Compound & Space group & System & Theory & Remark & Result \\
\hline
La$_{5}$Zn$_{4}$Ge & P4/mmm & - & r2SCAN & - & density of states at the Fermi level 0.93 per eV per atom \\
Cu3MnSe2S2 & Cmm2 & - & r2SCAN & - & AFM–PM transition temperature T$_{N}$ 45 K; magnetic ordering temperature in the mean-field approximation 78 K; Weiss temperature 39 K; bandwidth of the spin-wave dispersion 47 meV; spin-wave velocity v$_{sw}$ (maximum) 7.3 km s⁻¹; minimum spin-wave velocity 3.9 km s⁻¹ \\
ZrS$_{2}$ & R-3m & H interstitial (H$_{\mathrm{i}}$) & r2SCAN+rVV10 with HSE06 band edges & - & ε(+1/0) − E$_{v}$ 1.62 eV; E$_{c}$ − ε(+1/0) 0.02 eV \\
hexagonal Y$_{2}$O$_{2}$S & - & - & AMSET without the carriers' screening of phonons (r2SCAN's bands fitted to HSE06's, with spin-orbit coupling) & - & n-type carrier mobility at 600 K computed with AMSET 10 cm²/Vs; maximum n-type power factor at 600 K (AMSET) 4.8 μW/(cm K²); Seebeck coefficient calculated with AMSET at 600 K and an electron concentration of 10¹⁹ cm⁻³ -361 μV K⁻¹; maximum n-type thermoelectric figure of merit at 600 K for an assumed κ$_{L}$ 0.23; electron drift mobility along the second-best axis at T = 600 K from AMSET 11 cm²/Vs; polar optical phonon scattering rate of electrons in the pure crystal at 600 K 245.1 per ps \\
SrGa$_{2}$As$_{2}$ & P2/m & electrons in the conduction band & HSE06+SOC & - & peak τ-scaled power factor σS²/τ at 300 K 11 ×10¹⁰ W/(m K² s); peak τ-scaled power factor σS²/τ at 600 K 33 ×10¹⁰ W/(m K² s); peak τ-scaled power factor σS²/τ at 900 K 55 ×10¹⁰ W/(m K² s) \\
Ir$_{6}$Sn$_{5}$B$_{2}$ & P-62m & - & HSE06+SOC & - & intrinsic S$_{aa}$(300 K) -2 μV K⁻¹; intrinsic S$_{aa}$(600 K) 2 μV K⁻¹; intrinsic S$_{aa}$(900 K) 4 μV K⁻¹; intrinsic Seebeck coefficient along the c axis at 300 K 0 μV K⁻¹; intrinsic Seebeck coefficient along the c axis at 600 K 3 μV K⁻¹; intrinsic Seebeck coefficient along the c axis at 900 K 8 μV K⁻¹ \\
Sr$_{9}$Cr$_{5}$O$_{18}$ & Cmc2$_{1}$ & - & r2SCAN+U & - & Bader partial charge averaged over Sr sites 1.59 e; Bader partial charge averaged over Cr sites 1.92 e; Bader partial charge averaged over O sites -1.33 e \\
W$_{2}$Rh & Fd-3m & - & HISS & - & mean density of states in a window of roughly ±0.2 eV centred on E$_{F}$ 0.397 states/eV per atom; polycrystalline shear modulus in the Voigt-Reuss-Hill approximation 100.5 GPa; VRH Young's modulus 268.5 GPa; C$_{11}$ 389.2 GPa; C$_{12}$ 214.5 GPa; C$_{44}$ 110.3 GPa \\
KRuAsO$_{6}$ & P312 & - & r2SCAN & - & electron effective mass m* 3.00 mₑ \\
Pt$_{4}$B & Ccce & - & r2SCAN & - & mean atomic volume 14.3 Å3/atom \\
Ga$_{2}$Te$_{3}$ & I4$_{1}$md & (001) in-plane biaxial strain of +1.5%, no out-of-plane cell relaxation & r2SCAN & - & lowest Γ-point phonon frequency excluding acoustic modes (imaginary reported as negative) 31.94 cm^-1; orientationally averaged electronic relative permittivity ε$_{r}$,∞ 6.854; long-wavelength index of refraction (isotropic average) 2.618 \\
TaPt$_{3}$Zn$_{2}$ & P4/mmm & - & r2SCAN & - & B$_{0}$ 211 GPa \\
Ti$_{2}$Pt$_{2}$NiCuAl$_{2}$ & P-4m2 & Ga at the Cu position (Ga$_{\mathrm{Cu}}$), on 1 of 4 sublattice sites & BEEF-vdW & doubtful: it includes the strain energy of another functional's geometry & substitutional energy 0.29 eV \\
Sr$_{2}$BiBr & R-3m & - & r2SCAN+rVV10 & - & minimum Sr–Bi interatomic distance 3.27 Å; minimum Sr–Br interatomic distance 3.40 Å \\
LaNbRu2 & P4/mmm & 99Ru Mössbauer spectrum & r2SCAN & - & Ru Mössbauer shift δ (w.r.t. Ru metal) 0.00 mm/s; Ru quadrupole coupling constant 0.16 mm/s; electric field gradient V$_{zz}$ at Ru 2.11 ×10²¹ V/m²; EFG asymmetry parameter η at the Ru site 0.00 \\
EuTiF$_{6}$ & Fm-3m & - & r2SCAN & - & energy separation between the spin-up and spin-down valence band maxima 5.39 eV; opposite-spin conduction band edge above the CBM 0.47 eV \\
Pd$_{5}$AuP & P4/mmm & - & r2SCAN & - & CIE L* 79; CIELAB red-green coordinate a* 1; CIE 1976 b* coordinate 3; metric chroma C*$_{ab}$ 4 \\
yavapaiite-type BaGe(PO$_{4}$)$_{2}$ & - & Ge vacancy defect (v$_{\mathrm{Ge}}$) & r2SCAN with HSE06 band edges & - & 0–0 transition energy for electron capture starting from charge state -3 2.25 eV; E$_{rel}$ (e⁻ capture at q = -3) 1.45 eV; mean phonon energy ħω for electron capture at q = -3 108 meV; HR factor S, lower limit (e⁻ capture, charge state -3) 13.3; classical electron capture barrier ΔE$_{b}$ (initial charge -3) 0.11 eV \\
ZrTeO$_{5}$ & C2/c & calculated at 600 K & r2SCAN & - & median mean free path of heat carriers 17 nm; median speed of heat-carrying phonons 4.7 km s⁻¹; median relaxation time τ of the heat carriers 3.1 ps \\
a-Sr$_{0.6}$Be$_{0.4}$O deposited on GaN & - & - & r2SCAN & a learned potential made the glass & insulator mass density ρ 3.957 g/cm^3; optical dielectric constant of the insulator 3.053 \\
Pd$_{5}$AgBi$_{2}$ & I4/mmm & - & r2SCAN & - & minimum Pd–Bi interatomic distance 2.80 Å; closest Pd–Pd contact distance 2.80 Å; minimum Pd–Ag interatomic distance 2.86 Å \\
Y$_{2}$SeBr$_{2}$ & R-3m & - & r2SCAN+rVV10 & - & Y 4d partial density of states at the Fermi level per eV per Y atom 0.82; Se 4p partial density of states at the Fermi level per eV per Se atom 0.040; Br 4p partial density of states at the Fermi level per eV per Br atom 0.040 \\
CsAuSe$_{2}$ & P4/mbm & - & HSE06 & - & calculated minimum direct energy gap 2.11 eV; calculated fundamental gap including spin–orbit effects 1.77 eV \\
monoclinic ScOF & P2$_{1}$/c & p-type conduction & HSE06+SOC & - & peak τ-scaled power factor σS²/τ at 300 K 44 ×10¹⁰ W/(m K² s); peak τ-scaled power factor σS²/τ at 600 K 82 ×10¹⁰ W/(m K² s); peak τ-scaled power factor σS²/τ at 900 K 95 ×10¹⁰ W/(m K² s) \\